First-principles data

Compound; Functional; Remark; Result
a-HfO2 with a largely disordered AlMg overlayer, with 2 interfacial O atoms per nm²; r2SCAN with HSE06 band edges; "a learned potential made the glass; doubtful"; hole Schottky barrier 4.545 eV
a-Al2O3 with a crystalline Al3Re overlayer, with 2 interfacial O atoms per nm²; r2SCAN with HSE06 band edges; "a learned potential made the glass; doubtful"; hole Schottky barrier 4.739 eV
amorphous Si2Y2O7 on 4H-SiC; r2SCAN with hybrid band edges; a learned potential made the glass; VBO (4H-SiC − Si2Y2O7) 2.73 eV
a-Zn0.6Ti0.4O1.4/GaN stack; r2SCAN with hybrid band edges; a learned potential made the glass; VBO (GaN − Zn0.6Ti0.4O1.4) 0.947 eV
a-Zr0.7Y0.3O1.85/4H-SiC stack; r2SCAN with hybrid band edges; a learned potential made the glass; VBO (4H-SiC − Zr0.7Y0.3O1.85) 2.253 eV
a-HfO2 with a BaTc overlayer; r2SCAN with HSE06 band edges; "a learned potential made the glass; doubtful"; hole Schottky barrier 4.606 eV
a-SiO2 with a PdW overlayer; r2SCAN with HSE06 band edges; "a learned potential made the glass; doubtful"; hole Schottky barrier 4.77 eV
a-Si0.9Ti0.1O1.71N0.19/4H-SiC stack; r2SCAN with hybrid band edges; a learned potential made the glass; VBO (4H-SiC − Si0.9Ti0.1O1.71N0.19) 2.134 eV
a-Tm0.8Si0.2O1.37N0.15/4H-SiC stack; r2SCAN with hybrid band edges; "a learned potential made the glass; 4f levels left out"; VBO (4H-SiC − Tm0.8Si0.2O1.37N0.15) 1.553 eV
a-SiO2 with a Zn3Lu overlayer; r2SCAN with HSE06 band edges; "a learned potential made the glass; doubtful"; hole Schottky barrier 5.61 eV
amorphous P0.7Sc0.3O2.2 on GaN; r2SCAN with hybrid band edges; a learned potential made the glass; VBO (GaN − P0.7Sc0.3O2.2) 1.305 eV
a-HfO2 with a Pt3V overlayer; r2SCAN with HSE06 band edges; "a learned potential made the glass; doubtful"; hole Schottky barrier 3.14 eV